Computed values

r2SCAN+rVV10 gives BaSr3Cu4 [P3m1] a bare intraband plasma frequency ħω_p of 3.19 eV, a minimum principal-axis bare plasma energy ħω_p,min of 3.07 eV, a −ε_1/ε_2 at 633 nm of 1.3, a solar energy absorption of an opaque layer of 36 % and a T_lum (film thickness 10 nm) of 54 %.
r2SCAN predicts that beta-protactinium trihydride [Pm-3n, no. 223] has a magnetic moment of 0.41 μ_B/atom.